Computed values

Crystal	Space group	Theory	Result
La1 Mg2 Si2	#139	DFT-r2SCAN	unscreened plasma energy of free electrons 4.66 eV; least unscreened plasma energy over polarisations 3.28 eV; lowest plasmon 13.51 eV; sunlight absorbed by an opaque piece 46 %; daylight through a 10 nm film 26 %; width of hyperbolic range 0.00 eV
P2 Pd7 Sn1	#139	DFT-r2SCAN	unscreened plasma energy of free electrons 4.39 eV; least unscreened plasma energy over polarisations 3.43 eV; lowest plasmon 16.19 eV; plasmonic quality −ε1/ε2 at 633 nm 0.32; sunlight absorbed by an opaque piece 40 %; daylight through a 10 nm film 29 %